DFT results

- antimony sesquioxide (P2$_1$/m): r2SCAN+rVV10 cell volume V (Z = 2) 197.9 Å³